First-principles data

Within r2SCAN meta-GGA, tetragonal GeSi₃ (100) (P4̄m2) (GeSi-terminated, with 2 Si beneath, from the bulk band edges) is found to have a surface ionization energy of 5.2 eV.